DFT results

r2SCAN gives the terbium copper tin sulfide Tb$_3$CuSnS$_7$ [No. 173] a unit cell volume (Z = 2) of 513.8 Å³.
LDA predicts that the molybdenum chromium aluminum carbide MoCr$_3$Al$_2$C$_2$ [No. 156] has a cell volume V of 89.25 Å³ and a number of atoms in the cell of 8.
PBEsol gives La6PdPt3Ge4 [C2] a unit cell volume (Z = 2) of 686.1 Å³.
r2SCAN+D3(BJ) gives Cu$_4$Sb$_4$Se$_3$STe$_4$ [No. 6] a cell volume V (16 atoms) of 401.0 Å³.
r2SCAN predicts that β-GaO(OH) [Pmn21] has a volume of the conventional unit cell (Z = 2) of 63.28 Å³.
rVV10 predicts that Si$_2$CGe [No. 8] has a unit cell volume of 292.4 Å³, a number of formula units Z of 4 and a volume per atom of 18.27 Å³.
r2SCAN+D3(BJ)+SOC predicts that Mo3B2 [P4/mbm] has a unit cell volume of 112.3 Å³ and a number of formula units Z of 2.
MACE-MPA-0 (machine-learned potential) predicts that NaScSn2O6 [R3] has a unit cell volume (hexagonal axes) of 374.9 Å³, a number of formula units Z of 3 and a volume per atom of 12.50 Å³.
r2SCAN predicts that the La-Al compound La$_3$Al$_7$ [No. 63] has a conventional cell volume of 977.6 Å³, a number of atoms in the cell of 40 and a volume per atom of 24.44 Å³.
HSE06 gives ThO(CO3) [Amm2] a cell volume of 140.4 Å³, a number of atoms in the cell of 12 and a volume per atom of 11.70 Å³.
MACE-MPA-0 (machine-learned potential) gives CsSnSbBr$_6$ [No. 149] a volume of the conventional unit cell (9 atoms) of 419.0 Å³.
PBEsol gives LaTiGe2 [Cmcm] a volume of the conventional unit cell (Z = 4) of 336.1 Å³.
PBEsol predicts that Fr2TlIn3Cl6 [Amm2] (remark: doubtful: the cells may differ in a second way, such as a distortion that only some of them made, so their differences needn't come from the stated change) has a volume of the unit cell of 859.4 Å³ and a number of atoms in the cell of 24.
PBEsol gives Hf$_3$SiC [No. 63] a conventional cell volume (20 atoms) of 322.2 Å³.
r2SCAN gives Pb$_4$Sn$_2$STe$_5$ [No. 156] a cell volume (12 atoms) of 392.9 Å³.
r2SCAN gives the calcium platinum boride CaPt$_6$B$_3$ [No. 187] a cell volume V of 155.5 Å³, a number of atoms in the cell of 10 and a volume per atom of 15.55 Å³.
MACE-MPA-0 (machine-learned potential) gives langasite-type Ca$_3$Al$_3$Si$_2$TaO$_{14}$ a volume of the conventional unit cell of 283.8 Å³ and a number of atoms in the cell of 23.
PET-OMat-S (machine-learned potential) gives magnesium silicide (Mg$_2$Si) [No. 225] a unit cell volume (Z = 4) of 258.1 Å³.
HISS predicts that the W-Ru compound W$_5$Ru$_3$ [No. 115] has a conventional cell volume of 119.0 Å³ and a number of formula units Z of 1.
r2SCAN predicts that the scandium magnesium silicide Sc$_2$Mg$_{13}$Si [No. 11] has a unit cell volume (Z = 2) of 724.2 Å³.
r2SCAN gives antiperovskite Sc$_3$AlN a cell volume V (5 atoms) of 85.40 Å³.
PBEsol predicts that Au5Cu6Zn [Immm] has a cell volume (Z = 2) of 335.1 Å³.
r2SCAN+D4 predicts that the calcium magnesium nitride Ca$_2$MgN$_2$ [No. 9] has a cell volume V of 319.6 Å³ and a number of formula units Z of 4.
r2SCAN predicts that LiOsF6 [R-3] has a unit-cell volume (hexagonal axes, 24 atoms) of 300.2 Å³.
SOGGA11 predicts that K$_2$RhO$_2$F [No. 164] has a cell volume V (6 atoms) of 93.59 Å³.
SevenNet-0 (machine-learned potential) predicts that the sodium gadolinium ruthenium hydride NaGdRuH$_6$ [No. 216] has a unit cell volume of 355.4 Å³, a number of formula units Z of 4 and a volume per atom of 9.873 Å³.
HSEsol gives CsTaTe3 [P63/mmc] a volume of the unit cell of 361.0 Å³, a number of atoms in the cell of 10 and a volume per atom of 36.10 Å³.
HSE06 predicts that the samarium scandium tantalum oxide Sm$_2$ScTaO$_7$ [No. 74] has a cell volume V of 573.8 Å³ and a number of atoms in the cell of 44.
rVV10 predicts that Re$_2$MoSe$_2$Te$_4$ [No. 156] has a unit-cell volume of 231.2 Å³ and a number of formula units Z of 1.
rSCAN gives the Co-Al compound CoAl$_2$ [No. 139] a volume of the conventional unit cell of 74.89 Å³, a number of formula units Z of 2 and a volume per atom of 12.48 Å³.
PBE gives GeSiO$_4$ [No. 113] a unit-cell volume of 106.4 Å³ and a number of formula units Z of 2.
PBEsol gives the zirconium chromium aluminum nitride Zr$_4$CrAlN$_2$ [No. 187] (remark: doubtful) a unit cell volume of 123.0 Å³ and a number of atoms in the cell of 8.